Q: What does r2SCAN give for Al2ZnY2 (Immm, No. 71)?
A: The plasma energy ħω_p is 3.79 eV, the Fermi-surface rms average of vF is 4.45 ×10⁵ m/s, the λ × ρ0 is 16.3 ×10⁻¹⁶ Ω m², the minimum plasma energy ħω_p is 2.39 eV, the max. plasma freq. is 4.53 eV and the ρλ product along the best axis is 11.3 ×10⁻¹⁶ Ω m².

Q: What does r2SCAN give for Zn5Pt3Sr2 (Ibam, No. 72)?
A: The plasma energy ħω_p is 3.33 eV, the Fermi-surface rms average of vF is 4.41 ×10⁵ m/s, the λ × ρ0 is 21.5 ×10⁻¹⁶ Ω m², the minimum plasma energy ħω_p is 3.13 eV, the max. plasma freq. is 3.61 eV and the ρλ product along the best axis is 18.1 ×10⁻¹⁶ Ω m².

Q: What does r2SCAN give for RuSc3 (Cmcm, No. 63)?
A: The plasma energy ħω_p is 2.35 eV, the Fermi-surface rms average of vF is 2.21 ×10⁵ m/s, the λ × ρ0 is 21.1 ×10⁻¹⁶ Ω m², the minimum plasma energy ħω_p is 1.85 eV, the max. plasma freq. is 2.84 eV and the ρλ product along the best axis is 14.9 ×10⁻¹⁶ Ω m².

Q: What does r2SCAN give for InRh4As3 (Imm2, No. 44)?
A: The plasma energy ħω_p is 3.06 eV, the Fermi-surface rms average of vF is 4.98 ×10⁵ m/s, the λ × ρ0 is 27.7 ×10⁻¹⁶ Ω m², the minimum plasma energy ħω_p is 2.51 eV, the max. plasma freq. is 3.82 eV and the ρλ product along the best axis is 16.9 ×10⁻¹⁶ Ω m².

Task: estimate the r2SCAN result for ZnAg2Y6 (Immm, No. 71).
Answer: plasma energy ħω_p 1.81 eV, Fermi-surface rms average of vF 1.88 ×10⁵ m/s, λ × ρ0 30.4 ×10⁻¹⁶ Ω m², minimum plasma energy ħω_p 1.56 eV, max. plasma freq. 2.02 eV and ρλ product along the best axis 24.6 ×10⁻¹⁶ Ω m²

Task: estimate the r2SCAN result for Ga4FeLa (Pmma, No. 51).
Answer: plasma energy ħω_p 1.99 eV, Fermi-surface rms average of vF 2.72 ×10⁵ m/s, λ × ρ0 38.1 ×10⁻¹⁶ Ω m², minimum plasma energy ħω_p 1.64 eV, max. plasma freq. 2.27 eV and ρλ product along the best axis 27.6 ×10⁻¹⁶ Ω m²

Q: What does r2SCAN give for AlGaCuNb (Pmmm, No. 47)?
A: The plasma energy ħω_p is 4.84 eV, the Fermi-surface rms average of vF is 7.80 ×10⁵ m/s, the λ × ρ0 is 18.0 ×10⁻¹⁶ Ω m², the minimum plasma energy ħω_p is 4.79 eV, the max. plasma freq. is 4.89 eV and the ρλ product along the best axis is 17.3 ×10⁻¹⁶ Ω m².

Task: estimate the r2SCAN result for Hg4Na2K (I4/mmm, No. 139).
Answer: plasma energy ħω_p 4.45 eV, Fermi-surface rms average of vF 7.61 ×10⁵ m/s, λ × ρ0 20.1 ×10⁻¹⁶ Ω m², minimum plasma energy ħω_p 3.35 eV, max. plasma freq. 4.90 eV and ρλ product along the best axis 17.0 ×10⁻¹⁶ Ω m²

Q: What does r2SCAN give for FeHf2B2 (P4/mbm, No. 127)?
A: The plasma energy ħω_p is 2.61 eV, the Fermi-surface rms average of vF is 3.11 ×10⁵ m/s, the λ × ρ0 is 24.4 ×10⁻¹⁶ Ω m², the minimum plasma energy ħω_p is 1.92 eV, the max. plasma freq. is 3.63 eV and the ρλ product along the best axis is 13.8 ×10⁻¹⁶ Ω m².

Q: What does r2SCAN give for InCuLa4 (C2/c, No. 15)?
A: The plasma energy ħω_p is 2.23 eV, the Fermi-surface rms average of vF is 2.34 ×10⁵ m/s, the λ × ρ0 is 25.0 ×10⁻¹⁶ Ω m², the minimum plasma energy ħω_p is 1.69 eV, the max. plasma freq. is 2.51 eV and the ρλ product along the best axis is 20.4 ×10⁻¹⁶ Ω m².

Task: estimate the r2SCAN result for PbRu4Sc5 (P4/mmm, No. 123).
Answer: plasma energy ħω_p 4.80 eV, Fermi-surface rms average of vF 6.14 ×10⁵ m/s, λ × ρ0 14.1 ×10⁻¹⁶ Ω m², minimum plasma energy ħω_p 2.46 eV, max. plasma freq. 5.61 eV and ρλ product along the best axis 10.6 ×10⁻¹⁶ Ω m²

Task: estimate the r2SCAN result for Ti3Sn (Pm-3n).
Answer: plasma energy ħω_p 2.81 eV, Fermi-surface rms average of vF 3.06 ×10⁵ m/s, λ × ρ0 19.7 ×10⁻¹⁶ Ω m² and degree of transport spin polarisation 18 %